Computed values

According to r²SCAN, CrFe5Co6 in Immm has a magnetic moment of 2.31 μ_B/atom. According to r²SCAN, SmY3O6 in Ia-3 has a shear modulus of 64 GPa and an elastic modulus of 168 GPa.